First-principles data

HSE06 run on ScSe (space group P-6m2, hexagonal), I_Se, 1-in-18 replacement finished: energy of substitution = 1.86 eV
LDA run on HgZn3Te4 (space group Pmn21), Ga substituting for Hg, 1 in 4 (remark: doubtful: it includes the strain energy of another functional's geometry) finished: energy of substitution = 0.48 eV
optB88-vdW run on BaRh6Si4 (space group P-6m2, hexagonal), Ga_Si (9-fold site), 1-in-12 replacement (remark: doubtful: it includes the strain energy of another functional's geometry) finished: energy of substitution = 0.86 eV
mBEEF run on rock-salt SrO (space group Fm-3m), Ti substituting for Sr, 1 in 16 finished: energy of substitution = 2.72 eV
PET-OMat-S (machine-learned potential) run on InGa5N5As (space group Cm, monoclinic), Zn_Ga (site 2 of 5), 1-in-15 replacement finished: energy of substitution = 0.41 eV
optB88-vdW run on CaPdAu (space group C2/m, monoclinic), Cd_Au, 1-in-12 replacement (remark: doubtful: it includes the strain energy of another functional's geometry) finished: energy of substitution = 0.56 eV
vdW-DF run on AgH4WNS4 (space group I-4), P substituting for N, 1 in 4 (remark: doubtful: it includes the strain energy of another functional's geometry) finished: energy of substitution = 1.98 eV
MS-B86bl run on Ru2NiCu (space group P4/mmm, tetragonal), Fe_Cu, 1-in-9 replacement (remark: doubtful: it includes the strain energy of another functional's geometry) finished: energy of substitution = -0.59 eV
r2SCAN+D4+SOC run on Cu3SbSe4 (space group I-42m, tetragonal), Si_Cu (site 2 of 2), 1-in-24 replacement (remark: doubtful: it includes the strain energy of another functional's geometry) finished: energy of substitution = 0.57 eV
optPBE-vdW run on La3CoBi (space group R-3m, rhombohedral), Ru_Co, 1-in-7 replacement (remark: doubtful: it includes the strain energy of another functional's geometry) finished: energy of substitution = -0.13 eV
r2SCAN-L run on LaScB2O6 (space group R-3, rhombohedral), Ba_La, 1-in-4 replacement (remark: doubtful: it includes the strain energy of another functional's geometry) finished: energy of substitution = 3.96 eV
PBEsol run on NbNi14Zn (space group P4/mmm, tetragonal), Co_Ni (site 4 of 5), 1-in-28 replacement finished: energy of substitution = 0.29 eV
PET-MAD-S 1.6 (machine-learned potential) run on VMo4 (space group R-3m, rhombohedral), Nb_V, 1-in-7 replacement finished: energy of substitution = 0.34 eV
HSE06 run on scheelite-type BaMoO4 (space group I41/a, tetragonal), P_Mo, 1-in-4 replacement finished: energy of substitution = 1.21 eV
LDA run on delta-Pd2Al3, Y_Pd, 1-in-18 replacement (remark: doubtful: it includes the strain energy of another functional's geometry) finished: energy of substitution = 3.73 eV
PBEsol run on MgZn2Te3 (space group P21, monoclinic), Cd_Zn (site 1 of 2), 1-in-8 replacement finished: energy of substitution = 0.07 eV